DFT results

[r²SCAN+rVV10] LiScGeS₃ (space group No. 11): layer height h from lowest to highest nucleus = 9.08 Å, centre-to-centre layer separation in the crystal = 10.47 Å, shortest distance between atoms in adjacent layers = 3.04 Å
[r²SCAN+rVV10] VHSe₂ (space group No. 160): layer height h from lowest to highest nucleus = 3.35 Å, layer strain upon isolation from the bulk = 0.0 %, centre-to-centre layer separation in the crystal = 6.63 Å, shortest distance between atoms in adjacent layers = 3.77 Å
[r²SCAN+rVV10] Sr₃CaI₈ (space group No. 166): layer height h from lowest to highest nucleus = 3.68 Å, layer strain upon isolation from the bulk = -0.3 %, centre-to-centre layer separation in the crystal = 6.97 Å, shortest distance between atoms in adjacent layers = 4.27 Å
[r²SCAN+rVV10] C15H12CoN6O3 (space group P-1): layer height h from lowest to highest nucleus = 6.58 Å, centre-to-centre layer separation in the crystal = 5.48 Å, shortest distance between atoms in adjacent layers = 1.73 Å